DFT results

r²SCAN gives YAsO (space group Imm2) an energy above the convex hull of 8 meV/atom, a crystal binding energy relative to isolated atoms of 5.82 eV per atom, a density of states at the Fermi energy of 0.12 per eV per atom, an unrenormalised electronic heat capacity coefficient of 0.87 mJ/(mol K²) and a theoretical density of 5.40 g/cm^3.

r²SCAN predicts that LaMgPt2 (space group R-3m) has an energy above the convex hull of 39 meV/atom, a crystal binding energy relative to isolated atoms of 5.30 eV per atom, a density of states at the Fermi energy of 0.31 per eV per atom, an unrenormalised electronic heat capacity coefficient of 2.88 mJ/(mol K²), a theoretical density of 10.65 g/cm^3 and a DFT+SOC formation energy of -1.005 eV per atom.

r²SCAN gives Al3Zn2Ca (space group P6/mmm, #191) an energy above the convex hull of 63 meV/atom, a crystal binding energy relative to isolated atoms of 2.85 eV per atom, a density of states at the Fermi energy of 0.43 per eV per atom, an unrenormalised electronic heat capacity coefficient of 6.06 mJ/(mol K²) and a theoretical density of 3.75 g/cm^3.

r²SCAN gives VNiRuGa (space group I-4m2) an energy above the convex hull of 59 meV/atom, a crystal binding energy relative to isolated atoms of 4.99 eV per atom, a density of states at the Fermi energy of 0.36 per eV per atom, an unrenormalised electronic heat capacity coefficient of 3.36 mJ/(mol K²) and a theoretical density of 9.19 g/cm^3.

r²SCAN gives CoPd2Sn6 (space group P21/c) an energy above the convex hull of 114 meV/atom, a crystal binding energy relative to isolated atoms of 3.72 eV per atom, a density of states at the Fermi energy of 0.44 per eV per atom, an unrenormalised electronic heat capacity coefficient of 9.36 mJ/(mol K²), a theoretical density of 8.55 g/cm^3 and a DFT+SOC formation energy of -0.107 eV per atom.

When CeAl3 (P63/mmc) is measured, the Sommerfeld coefficient is 1600 mJ/(mol K²) (hexagonal, low temperature) and the density is 4.297 g/cm³ (X-ray density). r²SCAN predicts that alpha-cerium trialuminide (CeAl3) (space group P63/mmc, #194) has an energy above the convex hull of 0.0 meV/atom, a crystal binding energy relative to isolated atoms of 4.14 eV per atom, a density of states at the Fermi energy of 0.80 per eV per atom, an unrenormalised electronic heat capacity coefficient of 7.52 mJ/(mol K²) and a theoretical density of 4.33 g/cm^3.

r²SCAN predicts that Al12AuY4 (space group Im-3m, #229) has an energy above the convex hull of 19 meV/atom, a crystal binding energy relative to isolated atoms of 4.21 eV per atom, a density of states at the Fermi energy of 0.31 per eV per atom, an unrenormalised electronic heat capacity coefficient of 12.4 mJ/(mol K²), a theoretical density of 4.48 g/cm^3 and a DFT+SOC formation energy of -0.508 eV per atom.

r2SCAN+U gives RhNiCaO4 (space group C2/c, #15) an energy above the convex hull of 81 meV/atom, a density of states at the Fermi energy of 0.14 per eV per atom, an unrenormalised electronic heat capacity coefficient of 2.31 mJ/(mol K²) and a theoretical density of 5.48 g/cm^3.